First-principles data

We ran EAM (force field) on orthorhombic Ni3Cu in Imm2, No. 44 and found that its volume of the conventional unit cell (8 atoms) is 90.00 Å³.
We ran r2SCAN+rVV10 on MnTaNb2S6 in Cmc21 and found that its volume of the conventional unit cell (Z = 4) is 778.8 Å³ and its volume per atom is 19.47 Å³.